Compound, Space group, Functional, Result
Hf2Y2O5Se2, I4/mmm, r2SCAN meta-GGA, total magnetic moment per formula unit 0.00 μB
2H-GaSb, -, HSE06+D3, magnetic moment per formula unit 0.00 μB